DFT results

TiMo2 in I4/mmm by GGA-PBEsol => volume 15.3 Å³/atom